First-principles data

- Tb₂Pd₂Pb [P4/mbm]: r2SCAN ε_2^inter(3 eV) 15, ε_2^inter(5 eV) 6.5
- Cu₂Au₈Sn [C2/m]: r2SCAN ε_2^inter(0.5 eV) 123, ε_2^inter(0.75 eV) 72, ε_2^inter(1 eV) 35, ε_2^inter(1.25 eV) 23, ε_2^inter(1.5 eV) 15, ε_2^inter(2 eV) 9.2
- Pd₅PbSb [P4/mmm]: r2SCAN ε_2^inter(0.5 eV) 48, ε_2^inter(0.75 eV) 46, ε_2^inter(1 eV) 44, ε_2^inter(1.25 eV) 31, ε_2^inter(1.5 eV) 36, ε_2^inter(2 eV) 21
- Mo₂Ir₃Zn [P4/mmm]: r2SCAN ε_2^inter(0.5 eV) 50, ε_2^inter(0.75 eV) 38, ε_2^inter(1 eV) 41, ε_2^inter(1.25 eV) 33, ε_2^inter(1.5 eV) 34, ε_2^inter(2 eV) 36